First-principles data

Crystal, Symmetry, System, Functional, Remark, Result
YSc3O6, P21/m, -, "r²SCAN (on a learned potential's structures, which DFT didn't relax again where its forces were small, with any size correction from that potential's own relaxations)", here with no correction for the supercell's size, interstitial Cu migration barrier along the lowest-energy path 1.176 eV
C10H7BF2N2O2, P-1, -, r²SCAN+rVV10, -, electron effective mass at 18° from the b axis 2.5 mₑ; electron effective mass along a direction 15° from the reciprocal axis c* 16 mₑ; effective mass mn* for electrons 14° away from the a axis 21 mₑ
FeRhPd, P4/nmm, -, LDA, -, magnetic moment per atom 0.99 μB per atom
NiAs-type PtSn, P63/mmc, +1.5% biaxial strain in the (0001) plane, HISS, -, minimum optical phonon frequency ω_min at the Γ point (imaginary modes negative) 72.01 cm-1